First-principles data

r2SCAN with HSE06 band edges run on BaSbO2Cl (Cmcm), substitutional K impurity at the Ba site, in the growth that favours it most (remark: further charges may be stable) finished: formation energy with Fermi level at valence band top (charge 0) = 1.06 eV, formation energy with Fermi level at valence band top (charge -1) = 1.92 eV
r2SCAN with HSE06 band edges run on BaSnF6 (R-3), substitutional O impurity at the F site, in the growth that favours it most finished: formation energy with Fermi level at valence band top (charge +2) = -1.12 eV, formation energy with Fermi level at valence band top (charge +1) = 0.10 eV, formation energy with Fermi level at valence band top (charge 0) = 1.95 eV, formation energy with Fermi level at valence band top (charge -1) = 6.51 eV
r2SCAN with HSE06 band edges run on ZnRh2Se4 (Fd-3m), Se antisite on the Zn site, in the growth that favours it most (remark: further charges may be stable) finished: formation energy with Fermi level at valence band top (charge +2) = 1.19 eV, formation energy with Fermi level at valence band top (charge 0) = 1.59 eV
r2SCAN with HSE06 band edges run on LiTlNd2Mo4O16 (C2/c), Tl vacancy, in the growth that favours it most (remark: further charges may be stable) finished: formation energy with Fermi level at valence band top (charge 0) = 1.69 eV, formation energy with Fermi level at valence band top (charge -1) = 2.58 eV
r2SCAN+rVV10 with HSE06 band edges run on Cd2ZnSe3 (Imm2), N on Se's site, site 2b at 0 0.5 0.72, in the growth that favours it most (remark: further charges may be stable) finished: formation energy with Fermi level at valence band top (charge +1) = 3.89 eV, formation energy with Fermi level at valence band top (charge 0) = 3.25 eV, formation energy with Fermi level at valence band top (charge -1) = 3.37 eV
r2SCAN with HSE06 band edges run on Cu2CdSnSe2S2 (Fmm2), substitutional N impurity at the Se site, in the growth that favours it most finished: formation energy with Fermi level at valence band top (charge 0) = 3.35 eV, formation energy with Fermi level at valence band top (charge -1) = 3.43 eV
r2SCAN with HSE06 band edges run on chalcopyrite CuAlS2, S vacancy, in the growth that favours it most finished: formation energy with Fermi level at valence band top (charge +2) = 1.09 eV, formation energy with Fermi level at valence band top (charge 0) = 2.21 eV, formation energy with Fermi level at valence band top (charge -1) = 4.44 eV, formation energy with Fermi level at valence band top (charge -2) = 7.67 eV, formation energy with Fermi level at valence band top (charge -3) = 11.52 eV
r2SCAN with HSE06 band edges run on Ca6SnO8 (Fm-3m), O vacancy, site 24e at 0.22 0 0, in the growth that favours it most (remark: further charges may be stable) finished: formation energy with Fermi level at valence band top (charge +2) = -3.16 eV, formation energy with Fermi level at valence band top (charge +1) = -0.70 eV, formation energy with Fermi level at valence band top (charge 0) = 2.22 eV
r2SCAN with HSE06 band edges run on cubic InN, substitutional C impurity at the N site, in equilibrium with the phases into which the crystal would decompose (remark: further charges may be stable) finished: formation energy with Fermi level at valence band top (charge 0) = 3.01 eV, formation energy with Fermi level at valence band top (charge -1) = 3.91 eV
r2SCAN with HSE06 band edges run on Zn3GaAlSe6 (R3), substitutional F impurity at the Se site, site 3a at 0 0 0.63, in the growth that favours it most (remark: further charges may be stable) finished: formation energy with Fermi level at valence band top (charge +1) = 0.53 eV, formation energy with Fermi level at valence band top (charge -1) = 5.32 eV
r2SCAN with HSE06 band edges run on Ra2In2O5 (Ima2), H interstitial, in the growth that favours it most finished: formation energy with Fermi level at valence band top (charge +1) = -1.11 eV, formation energy with Fermi level at valence band top (charge 0) = 0.76 eV, formation energy with Fermi level at valence band top (charge -1) = 2.93 eV
r2SCAN with HSE06 band edges run on MoFe2P12 (Pbcn), H interstitial, in the growth that favours it most finished: formation energy with Fermi level at valence band top (charge +1) = 0.98 eV, formation energy with Fermi level at valence band top (charge 0) = 1.60 eV
r2SCAN with HSE06 band edges run on Bi12SnO20 (I23), substitutional Pb impurity at the Bi site, in the growth that favours it most finished: formation energy with Fermi level at valence band top (charge 0) = 1.22 eV, formation energy with Fermi level at valence band top (charge -1) = 2.10 eV
r2SCAN with HSE06 band edges run on SrMgSbF (P4/nmm), Sb antisite on the F site, in the growth that favours it most finished: formation energy with Fermi level at valence band top (charge +2) = 2.04 eV, formation energy with Fermi level at valence band top (charge +1) = 2.67 eV, formation energy with Fermi level at valence band top (charge 0) = 3.38 eV, formation energy with Fermi level at valence band top (charge -1) = 4.86 eV, formation energy with Fermi level at valence band top (charge -2) = 6.76 eV
r2SCAN+rVV10 with HSE06 band edges run on Rb3Pr3P4S16 (P-1), substitutional Mg impurity at the Pr site, site 2i at 0.25 0.47 1.0, in the growth that favours it most (remark: further charges may be stable) finished: formation energy with Fermi level at valence band top (charge +1) = 1.53 eV, formation energy with Fermi level at valence band top (charge 0) = 0.75 eV, formation energy with Fermi level at valence band top (charge -1) = 1.50 eV
r2SCAN with HSE06 band edges run on ordered In0.5Ga1.5O3 (P-1), substitutional Fe impurity at the Ga site, site 2i at 0.42 0.69 0.82, in the growth that favours it most finished: formation energy with Fermi level at valence band top (charge +2) = -1.82 eV, formation energy with Fermi level at valence band top (charge -1) = 4.30 eV